Calculated properties

PET-OMAD-S (machine-learned potential) predicts that Au₂CuIn intermetallic (space group P3m1, no. 156) has a ΔHf of 0.1 eV atom⁻¹.
DFT (r2SCAN) predicts that the cesium bismuth rhenium oxide Cs₂BiReO₆ (space group P3m1, no. 156) (remark: without LO-TO splitting) has a highest optical phonon frequency at Γ of 916 cm^-1.